Computed values

Q: What does r²SCAN+rVV10 give for the Ba-Mg-Zn-Bi compound Ba2MgZnBi4 (I-4m2, No. 119)?
A: The cell volume V (16 atoms) is 523.8 Å³.

Task: estimate the MACE-MPA-0 (machine-learned potential) result for LaYO2H2 (P-4m2).
Answer: volume of the conventional unit cell (12 atoms) 161.9 Å³

Q: What does DFT-PBEsol give for CsVBr3 (P63/mmc)?
A: The unit cell volume is 308.2 Å³, the number of atoms in the cell is 10 and the volume per atom is 30.82 Å³.

Q: What does DFT (LDA) give for IrGe (Pnma)?
A: The volume of the unit cell (Z = 4) is 122.8 Å³.

Q: What does DFT (LDA) give for AsPSeTe2 (R3m, No. 160)?
A: The cell volume (hexagonal axes, 15 atoms) is 365.6 Å³.

Task: estimate the DFT-PBE result for TiV3O6 (R3m).
Answer: conventional cell volume (hexagonal axes) 598.3 Å³ and number of formula units Z 3

Task: estimate the DFT (r2SCAN) result for the Ta-Ga compound Ta5Ga3 (I4/mcm, No. 140).
Answer: unit cell volume 530.9 Å³, number of formula units Z 4 and volume per atom 16.59 Å³

Q: What does DFT (r2SCAN) give for the manganese zinc gallium germanide Mn2ZnGaGe2 (Cmcm, No. 63)?
A: The volume of the conventional unit cell (Z = 4) is 358.8 Å³.

Task: estimate the PET-OMat-S (machine-learned potential) result for the sodium aluminum telluride NaAlTe2 (I-42d, No. 122) (remark: doubtful: it relaxed to a cell whose proportions differ from the given one's by over 8%).
Answer: unit cell volume (16 atoms) 560.4 Å³ and volume per atom 35.02 Å³

Q: What does DFT (r2SCAN) give for the tantalum silicide Ta3Si2 (P4/mbm, No. 127)?
A: The conventional cell volume (10 atoms) is 156.2 Å³.

Task: estimate the DFT (r2SCAN) result for the Mg-Hf-Zr-Pb compound Mg8Hf3ZrPb4 (I4/mmm, No. 139).
Answer: unit cell volume 696.9 Å³, number of formula units Z 2 and volume per atom 21.78 Å³

Q: What does CHGNet 0.3.0 (machine-learned potential) give for the tantalum niobium nitride TaNbN2 (C2/m, No. 12)?
A: The unit-cell volume is 175.4 Å³ and the number of atoms in the cell is 16.

Task: estimate the HSE06+D3 result for HfZrSeS5 (Pm).
Answer: unit-cell volume 159.7 Å³ and number of formula units Z 1

Task: estimate the DFT (r2SCAN) result for the rubidium barium tin selenide Rb2BaSn2Se4 (C2/m, No. 12).
Answer: volume of the conventional unit cell 625.7 Å³ and number of formula units Z 2

Q: What does DFT (r2SCAN) give for NiPtGe2 (P21/m)?
A: The conventional cell volume is 119.2 Å³, the number of formula units Z is 2 and the volume per atom is 14.90 Å³.

Task: estimate the MACE-MPA-0+D3(BJ) (machine-learned potential) result for Sn2GeSe6 (P-31m, No. 162).
Answer: unit cell volume 219.2 Å³ and number of formula units Z 1